Simulation summary

| Crystal | Space group | System | Theory | Remark | Result |
|---|---|---|---|---|---|
| Rb₂CaPaTe₄ | #10 | - | r2SCAN+rVV10 | - | mean Bader basin volume V_Bader of Rb 30.0 Å3; mean Bader basin volume V_Bader of Ca 15.0 Å3; mean Bader basin volume V_Bader of Pa 23.8 Å3; mean Bader basin volume V_Bader of Te 51.8 Å3 |
| ScNbNi₄Al₂ | #123 | - | DFT-r2SCAN | - | resistivity × MFP, worst axis 12.0 ×10⁻¹⁶ Ω m² |
| Er3Si5 on Si(110), with segregated La | - | - | DFT-r2SCAN | - | areal energy density of the interface -0.15 J m-2 |
| MgYLa₂O | #123 | - | DFT-r2SCAN | - | crystallographic density D_x 5.288 g/cm^3; mean nearest-neighbour distance 2.684 Å; lattice parameter a 5.218 Å; unit-cell edge length c 4.693 Å; mean bond length between the La site and its 2 nearest neighbours 2.609 Å |
| PdPt₃In₂Te₆ | #164 | - | r2SCAN+rVV10 | - | number of electrons in occupied 5p states per In atom 1.6; number of electrons in occupied 5s states per Te atom 1.8; barycentre of the filled part of the Te 5s band referenced to the Fermi energy -12.01 eV; number of electrons in occupied 5p states per Te atom 4.1; barycentre of the filled part of the Te 5p band referenced to the Fermi energy -3.82 eV |
| Mg3ZrIr4 | P4/mmm | - | DFT-PBEsol | - | average DOS within approximately ±0.2 eV of the Fermi level 0.358 states/eV per atom; G_VRH 83.83 GPa; Young's modulus (Voigt–Reuss–Hill average) 216.5 GPa; elastic stiffness constant C11 301.4 GPa; elastic stiffness constant C12 85.90 GPa; elastic stiffness constant C13 135.5 GPa |
| InSbS | R-3m | - | r2SCAN+rVV10 | - | crystallographic density D_x 5.02 g/cm^3; formation energy ΔE_cp relative to the most competing phases 69 meV/atom; cohesion energy 3.26 eV/atom |
| CsAgSnCl₆ | #149 | - | r2SCAN+rVV10 | - | V/N 33 A^3/atom |
| Na(100) [Im-3m] on an Os(10-10) [P6₃/mmc] substrate | - | - | r2SCAN+rVV10 | - | work of interfacial separation 1.90 J m-2; shortest interfacial contact distance 2.82 Å; work function difference (film minus the substrate) -2.53 eV |
| K₄Hf₅O₁₂ | #164 | temperature: 600 K | DFT-r2SCAN | - | wavenumber below which vibrational modes carry 50% of the heat current 62 1/cm; wavenumber below which vibrational modes carry 90% of the heat current 258 1/cm |
| Mg14CoAlO16 | P4/mmm | - | r2SCAN+U | - | energy above hull (E_hull) 75 meV/atom; crystallographic density D_x 3.82 g/cm^3 |
| SrPd₂Ga | #166 | neutral strontium vacancy (16-fold site), 48-site supercell, all Δμ = 0 relative to the elemental phases | DFT-PBEsol | - | formation energy E_f 2.0 eV |
| ScGaN₂ | #26 | - | DFT-r2SCAN | - | modulus of rigidity 55 GPa; elastic modulus (E) 148 GPa |
| InGaZnO4 | P2/m | Al on Zn's site next to interstitial F, an ordered alloy | DFT-r2SCAN | the host may rearrange around Al_Zn–F_i(+1) | donor level (+/0) above E_v -0.12 eV |
| NiV3S6 | P-1 | - | DFT-r2SCAN | - | crystallographic density D_x 4.02 g/cm^3 |
| MnFeIr₂Co₂Ga₂ | #115 | - | BEEF-vdW | - | average DOS within approximately ±0.2 eV of the Fermi level 0.314 states/eV per atom; spin polarization ratio near the Fermi energy 55.59 %; largest local spin magnetic moment μ_spin 3.249 Bohr magnetons |
| CaPd₂Zn₂(100) slab | #139 | 6.1 Å thick film | DFT-r2SCAN | - | surface energy 1.1 J m-2 |
| CdAt₃ | #5 | - | DFT-r2SCAN | - | CBM effective mass 0.41 m0 |
| YRuGa₄ | #11 | - | DFT-r2SCAN | - | interband ε_2 at 3 eV 18; interband ε_2 at 5 eV 8.3 |
| Ba₃SrTi₄O₁₀ | #139 | - | MACE-MPA-0 (machine-learned potential) | - | formation enthalpy -3.0 eV/atom |
| Si2C5 | Pna21 | - | DFT-r2SCAN | - | crystallographic density D_x 1.69 g/cm^3; formation energy ΔE_cp relative to the most competing phases 1223 meV/atom; cohesion energy 5.72 eV/atom |
| PrAuZn | #62 | - | r2SCAN+rVV10 | 4f moments left out | magnetization M 0.0 μ_B/atom |
| Na5AcO4 | C2/m | - | DFT-r2SCAN | - | closest Na–O contact distance 2.27 Å; closest Ac–O contact distance 2.49 Å |
| La4Ir2Te | R-3m | - | r2SCAN+rVV10 | - | absorption cross section per unit volume of a small sphere in water from 400 to 700 nm 14 μm²/μm³; absorption cross section per unit volume of a small sphere in water from 700 to 1350 nm 6.5 μm²/μm³ |